Within DFT (r2SCAN), trigonal dititanium nitride (Ti2N) (space group P-3m1, No. 164) is found to have a ΔE_hull of 31 meV per atom, an atomisation energy per atom of 6.15 eV per atom, a Fermi-level density of states of 0.75 per eV per atom, a Sommerfeld parameter γ from the bare DOS at EF of 5.34 mJ/(mol K²) and a calculated density of 4.93 g cm⁻³. Experimentally, Ti2N (P42/mnm) has a density of 4.91 g/cm³ (X-ray density).
Within r²SCAN+rVV10, orthorhombic Cd1 Cs1 Dy1 Se3 (space group Cmcm, No. 63) is found to have a lattice vibrational entropy at 50 K of 49.8 J/(mol K), a lattice vibrational entropy at 100 K of 118.2 J/(mol K), a lattice vibrational entropy at 200 K of 209.4 J/(mol K), a lattice vibrational entropy at 298 K of 266.4 J/(mol K), a lattice vibrational entropy at 600 K of 369.6 J/(mol K) and a lattice vibrational entropy at 1000 K of 445.2 J/(mol K).
tetragonal La2 Ni3 Rh1 Si4 (space group P-4m2, No. 115) was studied in DFT (r2SCAN), where its ΔE_hull equals 17 meV per atom, its atomisation energy per atom equals 5.45 eV per atom, its Fermi-level density of states equals 0.47 per eV per atom, its Sommerfeld parameter γ from the bare DOS at EF equals 11.2 mJ/(mol K²) and its calculated density equals 6.78 g cm⁻³.
Within PET-OMAD-S (machine-learned potential), cubic O1 Y3 Zr1 (space group Pm-3m, No. 221) is found to have a lowest optical-branch frequency at the BZ center (negative for an imaginary mode) of 140.9 cm-1, a mean coefficient of linear thermal expansion at T = 300 K of 11.19 10⁻⁶/K, a macroscopic Grüneisen parameter at 300 K of 1.437, a molar heat capacity at constant pressure and 300 K of 118.40 J/(mol K) and an entropy (298.15 K) of 170.15 J/(mol K).